Simulation summary

We ran PBEsol on AgCuZn2 (P63/mmc) and found that its mean atomic volume is 14.6 Å3/atom.
When ScZrPt4Si2 (#38) is calculated with r²SCAN, the stiffness matrix element C11 is 413 GPa, the stiffness matrix element C12 is 152 GPa, the stiffness matrix element C13 is 109 GPa, the stiffness matrix element C22 is 288 GPa, the stiffness matrix element C23 is 155 GPa and the stiffness matrix element C33 is 303 GPa.
We ran r²SCAN on Ba3Ir2Ga4 (#12) and found that its N(EF) with SOC is 0.61 per eV per atom.
We ran r2SCAN with spin–orbit coupling on cinnabar mercury(II) telluride (remark: The undoped crystal's own electrons and holes change the coefficient by 10 μV/K or more up to 10¹⁸ per cm³ at 600 K and up to 10¹⁹ at 900 K, and the second set's often at heavier doping and lower temperature too. Those values, of which some even have their sign reversed, hang on the gap, and on giving electrons and holes the same relaxation time. r2SCAN usually makes a gap too narrow. HSE06 gives these bands a gap of 0.89 eV) and found that its undoped Seebeck coefficient at 600 K is -410 μV/K and its undoped Seebeck coefficient at 900 K is -292 μV/K.
When Hf5Ru6Al (#71) is calculated with r²SCAN, the formation enthalpy is -0.86 eV/atom.
When La2SiO5 (100) (P21/c) with a Fe2B (001) (I4/mcm) overlayer is calculated with r2SCAN+rVV10 (remark: this method failed a lab check: work of separation), the W_sep is 1.39 J/m^2.
We ran r²SCAN on Rh3Be5 (#65) and found that its interband contribution to ε2 at 0.5 eV is 22, its interband contribution to ε2 at 0.75 eV is 29, its interband contribution to ε2 at 1 eV is 27, its interband contribution to ε2 at 1.25 eV is 30, its interband contribution to ε2 at 1.5 eV is 30 and its interband contribution to ε2 at 2 eV is 21.
When Hg2SiS4 (I-42m) is calculated with r2SCAN+rVV10, the ratio of bulk to shear moduli (K/G) is 2.86, the speed of sound (longitudinal) is 3.23 km/s, the sound velocity vT (shear mode) is 1.57 km/s, the vm is 1.77 km/s, the Debye temperature TD is 182 K and the minimum lattice thermal conductivity is 0.42 W/(m K).
We ran r²SCAN on Y3IrGa3Ge2 (#189) and found that its stiffness matrix element C11 is 156 GPa, its stiffness matrix element C12 is 59.9 GPa, its stiffness matrix element C13 is 65.5 GPa, its stiffness matrix element C33 is 209 GPa and its stiffness matrix element C44 is 88.7 GPa.
When positive charge carriers (holes) in InGaTe3 (#9) is calculated with r2SCAN with spin–orbit coupling (remark: The undoped crystal's own electrons and holes change the coefficient by 10 μV/K or more up to 10¹⁸ per cm³ at 900 K, and the second set's often at heavier doping and lower temperature too. Those values hang on the gap, and on giving electrons and holes the same relaxation time. r2SCAN usually makes a gap too narrow. HSE06 gives these bands a gap of 1.18 eV), the thermopower S with 1e+18 carriers/cm³ at 900 K is 352 μV/K, the thermopower S with 1e+19 carriers/cm³ at 900 K is 391 μV/K, the thermopower S with 1e+20 carriers/cm³ at 900 K is 217 μV/K and the thermopower S with 1e+21 carriers/cm³ at 900 K is 90 μV/K.
We ran r²SCAN on Ti2MnCu (#123) and found that its interband contribution to ε2 at 3 eV is 14 and its interband contribution to ε2 at 5 eV is 9.0.
We ran r²SCAN on Y4SiTeS2 (#10) and found that its avg. Bader charge (Y) is 1.73 e, its avg. Bader charge (Si) is -2.17 e, its avg. Bader charge (Te) is -1.45 e and its avg. Bader charge (S) is -1.64 e.
When neutral V_Zn in LaZnSbO (#129) (Zn-rich) is calculated with r²SCAN, the unrelaxed formation energy E_f is 0.77 eV and the change in net magnetic moment is 0.0 Bohr magnetons.
We ran r2SCAN+rVV10 on P42/mnm MoO2(100) on R-3m TlSbTe2(11-20) (remark: this method failed a lab check: work of separation) and found that its W_sep is 0.364 J/m^2.
When NiS2O6 (R3) is calculated with r2SCAN+U+rVV10, the Vzz at the Ni nucleus is 1.35 ×10²¹ V/m², the Ni quadrupolar asymmetry parameter ηQ is 0.02, the magnitude of CQ(Ni) is 5.28 MHz and the highest ν_NQR(Ni) is 2.64 MHz.
We ran r2SCAN+rVV10 on melt-quenched amorphous Ge31Te33S36 (remark: a learned potential made the glass) and found that its electronic dielectric constant is 8.82 and its static relative permittivity is 15.9.
When the (100) surface of Cs3CoBr5 (I4/mcm) (ending in Cs over 2 Br, from the bulk band edges) is calculated with HSE06, the surface IP is 6.36 eV.
We ran r²SCAN on YAlSn2 (P4/mmm) and found that its mean atomic volume is 23.7 Å3/atom.
We ran HSE06 on Cr2Sn3Ge (#38) and found that its polycrystalline transverse sound velocity is 2.988 km/s and its Debye characteristic temperature from elastic data is 382.9 K.
We ran r²SCAN on YIrH3 (Cmcm) and found that its optical reflectivity R at 450 nm is 36 %, its optical reflectivity R at 550 nm is 47 %, its optical reflectivity R at 633 nm is 49 % and its optical reflectivity R at 650 nm is 50 %.
When Mg2SiSe4 (I-42m) is calculated with PBEsol, the mean atomic volume is 26.4 Å3/atom.
We ran r2SCAN+rVV10 on Cs2MgCl4 (#62) and found that its effective mass of electrons along the crystallographic c axis is 0.41 m_e, its me*[010] is 0.42 m_e and its effective electron mass in the a direction is 0.44 m_e.
When Li3Pt2As (#141) is calculated with r²SCAN, the formation enthalpy is -0.73 eV/atom.
We ran r2SCAN with HSE06 band edges on interstitial N in Sr(SCN)2 (C2/c) and found that its donor level (+1/0) above Ev is 1.17 eV and its donor level (+1/0) below Ec is 3.84 eV.